First-principles data

## V2Er (space group P6/mmm)
HISS results
near-EF spin polarization: -1.04 %
largest single-site spin moment (m_max): 3.011 μB

## SnNiCo (space group Cmcm)
GGA-PBEsol results
near-EF spin polarization: -42.45 %
largest single-site spin moment (m_max): 0.883 μB

## TaVPd6 (space group P4/mmm), Mo substituting for V, 1 in 4
r²SCAN results
remark: doubtful: the average over energy may be far from the value at the Fermi level itself, and can even change the other way
near-EF spin polarization: 74.35 %

## InBi (indium bismuthide) (space group P4/nmm), manganese at the indium position (MnIn), 1 in 16
BLYP results
near-EF spin polarization: 4.49 %
M_tot per cell: 4.223 μB
largest single-site spin moment (m_max): 4.263 μB